Simulation summary

Compound, Symmetry, Functional, Result
Th3CO4, R-3m, r2SCAN, "cell volume V (hexagonal axes, 24 atoms) 382.3 Å³"
BaCaYCuTeSe3, Cmc21, r²SCAN+rVV10, unit cell volume (Z = 4) 865.6 Å³; volume per atom 27.05 Å³